Simulation summary

[rVV10] TiSnS₂Se₂ (P3̄m1), at 6 GPa: lowest optical phonon at the zone centre (negative if imaginary) = 46.49 cm⁻¹